Calculated properties

* PdAg2O2 in Immm: hybrid DFT (HSE06) volume of the conventional unit cell 139.7 Å³, number of formula units Z 2, volume per atom 13.97 Å³
* InZn2Y6 in Immm: DFT (r2SCAN) volume of the unit cell 995.0 Å³, number of atoms in the cell 36
* Lu2O3 in P-3m1: DFT (PBEsol) volume of the unit cell 60.86 Å³, number of formula units Z 1, volume per atom 12.17 Å³
* PbAgLi2 in F-43m: rev-vdW-DF2 unit cell volume (16 atoms) 314.2 Å³, volume per atom 19.64 Å³
* Ta5Al3 in C2/m: DFT (r2SCAN) unit-cell volume 542.1 Å³, number of atoms in the cell 32
* Mg3VO4 in P2/c: r2SCAN+U unit cell volume (16 atoms) 152.0 Å³
* Ru3IrO8 in P2/m: MACE-MPA-0 (machine-learned potential) unit cell volume 131.8 Å³, number of formula units Z 1
* SnIn5 in R32: PBE+SOC unit cell volume (hexagonal axes, 18 atoms) 499.0 Å³, volume per atom 27.72 Å³
* ZrBr2Cl2 in P2: PBE+D3(BJ) volume of the conventional unit cell 299.5 Å³, number of atoms in the cell 10, volume per atom 29.95 Å³
* ZnNiBaF6 in P312: WC unit cell volume (Z = 1) 137.1 Å³
* CaTi8Se16 in P-3m1: r2SCAN+rVV10 unit cell volume (Z = 1) 575.2 Å³, volume per atom 23.01 Å³
* IrNi5Cu2Al8 in Cmmm: PET-OMat-S (machine-learned potential) cell volume V 401.9 Å³, number of atoms in the cell 32, volume per atom 12.56 Å³
* BiCd2SbO6 in R-3: DFT (LDA) unit cell volume (hexagonal axes, Z = 3) 424.2 Å³
* NbZr4N5 in Immm: PET-OMat-S (machine-learned potential) unit cell volume 238.0 Å³, number of formula units Z 2, volume per atom 11.90 Å³
* ZnMgBa6S8 in R32: DFT (r2SCAN) cell volume (hexagonal axes) 1424 Å³, number of formula units Z 3
* AlSi2Se6 in C222: MACE-MPA-0 (machine-learned potential) (remark: doubtful: it relaxed to a cell whose proportions differ from the given one's by over 8%) unit cell volume (18 atoms) 624.7 Å³, volume per atom 34.71 Å³
* Ti3TaGa2N2 in P3m1: DFT (PBEsol) unit cell volume 103.2 Å³, number of atoms in the cell 8, volume per atom 12.90 Å³
* InGaAl2O6 in P-3m1: PET-MAD-S 1.6+D3(BJ) (machine-learned potential) cell volume V 101.2 Å³, number of formula units Z 1
* AlGaCu2Se4 in Aem2: DFT (PBEsol) unit-cell volume 689.7 Å³, number of formula units Z 4
* AuFe4Hf in F-43m: DFT (PBEsol) volume of the unit cell 314.5 Å³, number of atoms in the cell 24, volume per atom 13.11 Å³
* ordered PbCaI0.5Br3.5 in Cm: rev-vdW-DF2 unit cell volume (24 atoms) 849.2 Å³, volume per atom 35.38 Å³
* double perovskite WCdBa2O6: r2SCAN+U volume of the unit cell 585.2 Å³, number of atoms in the cell 40, volume per atom 14.63 Å³
* SnPdBaSi2 in I4mm: DFT (PBEsol) unit cell volume (Z = 2) 217.7 Å³
* Ti2Ba3O7 in I4/mmm: DFT (PBEsol) cell volume 334.8 Å³, number of formula units Z 2, volume per atom 13.95 Å³